Calculated properties

Calculations on Zr6MoAg (C2/m) with DFT-PBEsol yield a DOS within ~0.4 eV of E_F of 1.051 states/eV per atom. Calculations on K2SrMnCl6 (P21/c) with r²SCAN+U+rVV10 yield an E above hull of 31 meV per atom and a mass density of 2.62 g/cc. With r²SCAN+rVV10, we obtain for K3La2BiS6 (C2/m) a mean net atomic charge of K from Bader analysis of 0.81 e, a mean net atomic charge of La from Bader analysis of 1.92 e, a mean net atomic charge of Bi from Bader analysis of 1.38 e and a mean net atomic charge of S from Bader analysis of -1.27 e. With DFT (r2SCAN), we obtain for Ac2Zr2O7 (Fd-3m) an electron band mass of 0.73 m0. With DFT (r2SCAN), we obtain for Lu2CoGe2 (C2/m) a modulus of rigidity (G) of 66.0 GPa, a Young's modulus of 163 GPa, a Poisson's coefficient ν of 0.24, a mass density of 10 g/cc, a bulk modulus (K) of 103 GPa and a universal anisotropy index A^U of 0.10. Calculations on C12H20CuN12Na2O18 (P-1) with r²SCAN+rVV10 yield a hole mass 13° off the a-axis of 37 m0. Calculations on SrMg2Zr2O7 (Imm2) (cell parameters taken from SrMg2Ti2O7) with DFT-PBEsol yield a wavenumber of the lowest-lying optical phonon at the Brillouin zone centre (negative if imaginary) of 79.79 cm-1, a mean high-frequency relative permittivity of 4.311 and a static refractive index n(0) averaged over directions of 2.076. Calculations on Sr2Cu2Zn (Immm) with DFT (r2SCAN) yield a V/N of 24.7 Å3/atom. With r²SCAN with HSE06 band edges, we obtain for a K_i center in KNd(SO4)2·H2O (P21/c) (remark: further charges may be stable; 4f levels left out) an ε(+/0) − E_v of 5.25 eV and an E_c − ε(+/0) of 2.29 eV. With DFT (r2SCAN), we obtain for KNaSeO4 (I-4) a mean net atomic charge of K from Bader analysis of 0.89 e, a mean net atomic charge of Na from Bader analysis of 0.90 e, a mean net atomic charge of Se from Bader analysis of 2.95 e and a mean net atomic charge of O from Bader analysis of -1.19 e. Calculations on KTl2Ni2F7 (I4/mmm) with r²SCAN+U yield an antiferromagnetic ordering temperature of 117 K, a mean-field ordering temperature of 222 K, a Θ_CW of -233 K, a magnon bandwidth of 57 meV and a maximum magnon velocity of 22 km/s. With hybrid DFT (HSE06), we obtain for interstitial Mo in Cu2MoSe4 (P-42m) an ε(2+/+) − E_v of 0.34 eV, an E_c − ε(2+/+) of 1.01 eV, an ε(+/0) − E_v of 1.07 eV and an E_c − ε(+/0) of 0.28 eV.